DFT results

monoclinic Ag2 Au3 Ga2 (C2/m) / r²SCAN / V$_{zz}$(Ag) 2.93 ×10²¹ V/m² / Ag quadrupolar asymmetry parameter η$_{Q}$ 0.24 / V$_{zz}$(Ga) -5.32 ×10²¹ V/m² / Ga quadrupolar asymmetry parameter η$_{Q}$ 0.46 / Ga quadrupolar coupling constant C$_{Q}$ (absolute value) 22.0 MHz / max. NQR freq. (Ga) 11.4 MHz
Ta8Fe (I4/mmm) / r²SCAN / mean sphere-integrated spin moment per Fe atom 1.80 Bohr magnetons
rhombohedral O12 W1 Y6 (R$\bar{3}$) / r²SCAN / energy above the convex hull 0.0 meV per atom / energy of cohesion 7.14 eV atom⁻¹ / mass per unit volume 5.89 g/cm^3 / E$_{form}$ (SOC) -3.624 eV atom⁻¹ [measured: formation enthalpy = -6694 kJ/mol; O12 W1 Y6 (Fm-3m): density = 6000 kg/m³]
tetragonal Mo2 Rh1 Ti3 (P4/mmm) / r²SCAN / shear elastic modulus 42.1 GPa / Young modulus 118 GPa / Poisson coefficient 0.40 / mass per unit volume 7.92 g/cm^3 / bulk modulus (K) 191 GPa / A$_{U}$ 0.66